Within r²SCAN, La8Rh3Pt2 (space group C2/m) is found to have a g(EF) of 0.78 per eV per atom.

Within r²SCAN, rhombohedral caesium lead fluoride is found to have a formation energy from the elements of -2.73 eV per atom.